DFT results

1. monoclinic yttrium niobate in No. 14: MACE-MPA-0 (machine-learned potential) volume of the unit cell 163.5 Å³, number of atoms in the cell 12
2. triclinic GeSi2H in No. 2: r²SCAN conventional cell volume 436.8 Å³, number of atoms in the cell 24
3. tetragonal Hg2ZnAu2Te4 in No. 121: r²SCAN+rVV10 cell volume 568.4 Å³, number of formula units Z 2, volume per atom 31.58 Å³
4. LaMnO3 in Pnma: r²SCAN unit cell volume (20 atoms) 240.4 Å³
5. orthorhombic YNi2Al5 in No. 71: PBE unit cell volume 263.2 Å³, number of formula units Z 2
6. tetragonal La5Tl3 in No. 140: PBEsol unit-cell volume (32 atoms) 1002 Å³
7. cubic Mn2FeCo in No. 216: r²SCAN unit cell volume 201.9 Å³, number of atoms in the cell 16
8. hexagonal K2Pb3C3O9F2 in No. 194: PBE+D3(BJ) unit cell volume (38 atoms) 571.3 Å³